First-principles data

tetragonal VLaO4 [I41/amd] by r²SCAN => energy given off in reacting with ice 0.00 eV per molecule